When Sr₂EuOsO₆ (space group P2₁/c) is calculated with r2SCAN, the conventional cell volume (20 atoms) is 283.4 Å³.
When Sr4Al2Ge2AsP (space group Pm) is calculated with LAK, the conventional cell volume (10 atoms) is 300.9 Å³ and the volume per atom is 30.09 Å³.
We ran r2SCAN on cubic BaMoO₃ and found that its conventional cell volume (Z = 1) is 66.04 Å³ and its volume per atom is 13.21 Å³.
When Sr2PdCd (space group P4/mmm) is calculated with PET-MAD-S 1.6 (machine-learned potential), the conventional cell volume (4 atoms) is 115.1 Å³.
When NbRu₂Zn (space group Immm) is calculated with r2SCAN+SOC, the conventional cell volume is 116.1 Å³ and the number of atoms in the cell is 8.
We ran r2SCAN+rVV10 on Ag₂InGaTe₄ (space group I4̄) and found that its conventional cell volume is 508.3 Å³, its number of formula units Z is 2 and its volume per atom is 31.77 Å³.
We ran r2SCAN on YMg₂Pd₄Al (space group R3̄m) and found that its conventional cell volume (hexagonal axes) is 406.1 Å³, its number of atoms in the cell is 24 and its volume per atom is 16.92 Å³.
We ran PBEsol on YScGa₂N₄ (space group I4̄) and found that its conventional cell volume (16 atoms) is 216.0 Å³.